{"formula": "Cd3N2", "sg": "R-3c", "xc": "DFT (r2SCAN)", "volume of the conventional unit cell (hexagonal axes, 30 atoms) [Å³]": 468.0}
{"formula": "Hf₃TaN", "sg": "Pm3̄m", "xc": "MS0", "cell volume (Z = 1) [Å³]": 85.45}
{"formula": "CsTl₂PbCl₅", "sg": "Immm", "xc": "r2SCAN+rVV10", "cell volume V (Z = 2) [Å³]": 637.4}
{"formula": "MnPtO4", "sg": "I41md", "xc": "r2SCAN+U", "unit-cell volume (24 atoms) [Å³]": 241.7}
{"formula": "LaCoZn₆", "sg": "P4/mmm", "xc": "DFT (PBEsol)", "remark": "not the ground state", "unit cell volume [Å³]": 136.6, "number of formula units Z": 1}
{"formula": "KPd₃Bi₄", "sg": "P3̄m1", "xc": "DFT (r2SCAN)", "conventional cell volume (8 atoms) [Å³]": 216.8}
{"formula": "EuNiSi3", "sg": "I4mm", "xc": "PET-OMat-S (machine-learned potential)", "unit cell volume (Z = 2) [Å³]": 165.2}
{"formula": "KB₂AsO₆", "sg": "R3̄", "xc": "hybrid DFT (HSE06)", "cell volume V (hexagonal axes) [Å³]": 348.1, "number of formula units Z": 3}